First-principles data

Within r2SCAN shifted to the HSE06 gap, Cs(NH3)NH2 (Pnma) is found to have a RI (long-wavelength limit) of 1.63, an electronic contribution to the dielectric constant of 2.65, a 589 nm refractive index of 1.65, a birefringence in the long-wavelength limit of 0.060, a 589 nm birefringence of 0.077 and an Abbe number (ν$_d$) of 33.
Within GGA-PBEsol, KYO2 (P63/mmc) is found to have a ΔH$_f$ of -2.87 eV atom⁻¹.
Within r²SCAN, Al5 Pd4 Ru1 (P4/mmm) is found to have a V$_{zz}$ at the Ru nucleus of 4.03 ×10²¹ V/m², an electric field gradient asymmetry η at the ruthenium nucleus of 0.00, a magnitude of e²qQ/h at the Ru site of 44.8 MHz and a highest Ru NQR frequency of 13.4 MHz.
The H interstitial in Pt2 Se3 Tl1 (P$\bar{3}$m1) was studied in r2SCAN with HSE06 band edges, where its number of unpaired electrons (q = +1) equals 0.00 and its number of unpaired electrons (q = 0) equals 1.
Ga2 Ge1 Na2 S6 (Fdd2) was studied in r2SCAN+D4, where its theoretical minimum vertical gap between the valence and conduction bands equals 3.29 eV. Experiment gives it a band gap of 3.1 eV (orthorhombic).
The F–P complex (F$_{i}$–P$_{N}$) in α-GaN was studied in r²SCAN, where its (+3/+1) level relative to the valence band maximum equals 0.34 eV and its (+1/−1) level relative to the valence band maximum equals 0.88 eV.
Al1 In2 P2 Sb1 (P$\bar{3}$m1) was studied in TASK, where its density of electronic states g(E) within roughly 0.2 eV on either side of the Fermi level equals 0.316 states/eV per atom.
A (11$\bar{2}$0)-oriented surface of B1 Ga2 P3 (P3m1) (3.6 Å slab) was studied in HSE, where its theoretical electronic band gap equals 2.54 eV.
Ba2 Ge2 Pd1 (C2/m) was studied in r²SCAN, where its orbital-resolved DOS at E$_F$ for Ba 5d (eV⁻¹ per Ba atom) equals 0.34, its orbital-resolved DOS at E$_F$ for Pd 4d (eV⁻¹ per Pd atom) equals 0.20, its orbital-resolved DOS at E$_F$ for Ge 4s (eV⁻¹ per Ge atom) equals 0.008 and its orbital-resolved DOS at E$_F$ for Ge 4p (eV⁻¹ per Ge atom) equals 0.53.
H1 Rb2 Sb1 Sn1 (P2$_1$/m) (calculated at 300 K) was studied in r2SCAN+rVV10, where its cubic anharmonic force as a percentage of the harmonic force at classical thermal displacements equals 25 and its percentage of lattice thermal conductivity from wave-like tunnelling equals 11.
Within r²SCAN, O4 Pd1 S1 (C2/c) (calculated at 300 K) is found to have an a-axis lattice thermal conductivity of a single 100 nm grain of 6.2 W m-1 K-1, a lattice thermal conductivity κ$_L$ of an individual 100 nm crystallite along the b axis of 2.6 W m-1 K-1 and a single-grain lattice thermal conductivity κ$_l$ (c axis, 100 nm grain) of 5.5 W m-1 K-1.
Within r²SCAN, a (10$\bar{1}$0)-oriented surface of Hf2 In1 N1 (P6$_3$/mmc) (terminated by In (out of Hf$_2$In) over 2 Hf (out of Hf$_2$In) and 2 N) is found to have a surface energy of 1.52 J/m^2.
Ge1 Sn1 Te1 (P4/nmm) was studied in HSE, where its bulk modulus equals 33 GPa.
Within r²SCAN, La5Ru2In (I4/mcm) is found to have a 5d orbital population per La atom (occupied states) of 2.1, a centroid of the occupied La 5d PDOS (E$_F$ = 0) of -1.83 eV, a 4f orbital population per La atom (occupied states) of 0.2, a centroid of the occupied La 4f PDOS (E$_F$ = 0) of -1.49 eV, a 4d orbital population per Ru atom (occupied states) of 7.4 and a centroid of the occupied Ru 4d PDOS (E$_F$ = 0) of -2.02 eV.
Within DSH, At3 Cs1 Rb2 (P$\bar{3}$m1) (biaxially strained by +1% in the (0001) plane) is found to have a theoretical E$_g$^dir of 5.454 eV.
Mg1 Na6 O4 (P6$_3$mc) was studied in r²SCAN, where its energy above the convex hull equals 13 meV/atom, its crystal binding energy relative to isolated atoms equals 3.41 eV atom⁻¹ and its crystallographic density D$_x$ equals 2.62 g cm⁻³.
Within GW (G0W0@HSE06), O4 P1 Sc1 (P6$_2$22) (at the lattice parameters of AlPO$_4$) is found to have a theoretical E$_g$^dir of 8.279 eV.
The Sc vacancy in S1 Sc2 Se2 (C2/m) (Wyckoff position 2d (0, 0.5, 0.5)) was studied in r2SCAN with HSE06 band edges (remark: further charges may be stable), where its (+1/−3) level relative to the valence band maximum equals 0.28 eV and its (+1/−3) level's depth below the conduction band minimum equals 1.25 eV.
Ni2 O4 Zn1 (I4$_1$/a) (calculated at 300 K) was studied in r2SCAN+U, where its ω at 50% κ$_{ph}$ accumulation equals 74 cm⁻¹ and its ω at 90% κ$_{ph}$ accumulation equals 206 cm⁻¹.
Within SG4, F6 Rb1 Ta1 (Fm$\bar{3}$m) (under uniaxial strain of -1% in the [001] direction) (remark: without LO-TO splitting) is found to have a maximum zone-center phonon frequency (no LO-TO splitting) of 683 cm⁻¹.
Ge1 Zn1 Zr1 (Pnma) was studied in r²SCAN, where its shortest Zn–Ge distance equals 2.50 Å and its shortest Zr–Ge distance equals 2.82 Å.
Within GGA-PBEsol, Au2 Rb2 S5 Se1 (C2) is found to have a theoretical E$_g$^dir of 1.645 eV.
Within r2SCAN with HSE06's shift, amorphous Ge40Sb9Te51 (remark: a learned potential made the glass) is found to have a n (λ = 1550 nm) of 4.912.
Within r²SCAN, In4 Pt4 Y1 (P6$_3$/mmc) is found to have a vibrational Helmholtz energy A$_{vib}$ at 50 K of 20 meV/atom, a vibrational Helmholtz energy A$_{vib}$ at 100 K of 14 meV/atom, a vibrational Helmholtz energy A$_{vib}$ at 200 K of -13 meV/atom, a vibrational Helmholtz energy A$_{vib}$ at 298 K of -52 meV/atom, a vibrational Helmholtz energy A$_{vib}$ at 600 K of -215 meV/atom and a vibrational Helmholtz energy A$_{vib}$ at 1000 K of -491 meV/atom.
Ge1 In1 Na1 O4 (I$\bar{4}$) was studied in DD-RSH-CAM, where its theoretical E$_g$^dir equals 6.538 eV.
In3 Mg4 Pd1 (P4/mmm) was studied in r²SCAN, where its CIELAB lightness L* equals 92, its CIELAB a* (+ red, − green) equals -1, its CIE b* equals 3 and its C* equals 3.
Within r2SCAN+rVV10, Ge1 Pt1 Sn1 (F$\bar{4}$3m) is found to have a density of electronic states g(E) within roughly 0.2 eV on either side of the Fermi level of 0.353 states/eV per atom and a mean Fermi velocity ⟨v$_F$⟩ of 8.255 10⁵ m/s.
The Mössbauer signal from 193Ir nuclei in Al3 Ir1 (Cmcm) was studied in r²SCAN, where its Ir isomer shift δ (vs. Ir metal) equals -0.06 mm/s.
Br2 F1 Rb1 (P4/mmm) was studied in r2SCAN+rVV10 shifted to the HSE06 gap, where its theoretical absorption onset energy minus bandgap equals 1.26 eV, its direct absorption onset at α = 10 μm⁻¹ equals 4.08 eV and its α$_{direct}$ at λ = 589 nm equals 0.00 per μm.
Within r2SCAN+rVV10, amorphous 54HfO$_2$–24SiO$_2$–11TiO$_2$–11ZrO$_2$ (mol%) (remark: a learned potential made the glass) is found to have an ion-clamped dielectric constant of 4.00 and a static dielectric constant ε$_0$ of 15.8.
Within r²SCAN, YMgAl (Imma) is found to have a N(E$_F$) of 0.63 per eV per atom.
Within r2SCAN+rVV10 shifted to the HSE06 gap, Sr(SH)2 (P-3m1) is found to have a RI (long-wavelength limit) of 1.81, an electronic contribution to the dielectric constant of 3.28, a 589 nm refractive index of 1.86, a birefringence in the long-wavelength limit of 0.019, a 589 nm birefringence of 0.031 and an Abbe number (ν$_d$) of 26.